Calculated properties

| Compound | Symmetry | Functional | L* | Redness (a*) | CIE b* | CIELAB chroma |
|---|---|---|---|---|---|---|
| SrRh$_6$SiSb$_3$ | P-6m2 | DFT-r2SCAN | 77 | 0.00 | -2 | 2 |
| Hf$_2$Si | I4/mcm | DFT-r2SCAN | 75 | 0.00 | 3 | 3 |
| HfTiNiRh | F-43m | DFT-r2SCAN | 66 | 5 | -8 | 9 |
| NbMnNiIr | Pmmm | DFT-r2SCAN | 83 | 0.00 | 0.00 | 0.00 |